DFT results

Task: estimate the r²SCAN+rVV10 result for Ga2TeSe2 (Cc) (at 600 K).
Answer: median phonon MFP for thermal transport 30 nm, median speed of heat-carrying phonons 1.7 km/s and thermal-conductivity-weighted median phonon lifetime 16 ps

Task: estimate the r²SCAN result for strontium orthogermanate (P2$_1$/c).
Answer: implicit (volume expansion) part of the temperature derivative of the energy gap at 300 K -0.25 meV/K, ΔE$_g$ from zero-point lattice expansion -47 meV and implicit (lattice dilation) shift of E$_g$ at 300 K from its static-lattice value -100 meV

Q: What does HSE03 give for a free-standing 2D crystal of TiSn$_4$S$_5$Se$_5$ (Cm) (2-layer)?
A: The calculated direct band gap is 1.156 eV.

Q: What does r²SCAN give for AcS$_2$ (P-1)?
A: The magnetic moment is 0.00 μ_B/atom.